Simulation summary

Compound  Symmetry  Method  Formation energy [eV/atom]
Ni2Y2La  No. 65  r2SCAN meta-GGA  -0.3